Calculated properties

formula  space group  theory  cell volume V (Z = 2) [Å³]
orthorhombic Ni24Ru3OsZn4  #38  r²SCAN  719.4